First-principles data

Al2PbBr6 in R3 by HSE06+D3 → volume of the unit cell (hexagonal axes, 27 atoms) 964.2 Å³
ZrNi2Si in P63/mmc by MACE-MPA-0 (machine-learned potential) → volume of the unit cell 112.0 Å³, number of formula units Z 2
Ru2Si in Pnma by DFT (r2SCAN) → volume of the unit cell 155.9 Å³, number of atoms in the cell 12, volume per atom 12.99 Å³
Ag2MnPbTe4 in I-42m by SevenNet-l3i5 (machine-learned potential) → volume of the unit cell (Z = 2) 553.5 Å³, volume per atom 34.60 Å³
double perovskite Ba2YSbO6 in Fm-3m by HISS+SOC → volume of the unit cell 587.9 Å³, number of atoms in the cell 40, volume per atom 14.70 Å³
KNiV3O9 in P-6c2 by DFT (PBEsol) → volume of the unit cell 429.0 Å³, number of formula units Z 2
spinel MgGa2O4 in Fd-3m by BEEF-vdW → volume of the unit cell 607.3 Å³, number of atoms in the cell 56
Ag6 As1 Ca6 P4 Sb1 in No. 174 by PET-MAD-S 1.6 (machine-learned potential) → volume of the unit cell (Z = 1) 378.1 Å³